DFT results

formula; space group; case; theory; result
AgZn2GaTe4; I-42m; holes; HSE06 with spin–orbit coupling; "600 K Seebeck coefficient when doped to 1e+18 carriers per cubic centimeter 548 uV/K; 600 K Seebeck coefficient when doped to 1e+19 carriers per cubic centimeter 352 uV/K; 600 K Seebeck coefficient when doped to 1e+20 carriers per cubic centimeter 170 uV/K; 600 K Seebeck coefficient when doped to 1e+21 carriers per cubic centimeter 58 uV/K"
monoclinic In9Ir2; P2_1/c, monoclinic; -; r²SCAN; density of states at the Fermi energy 0.26 per eV per atom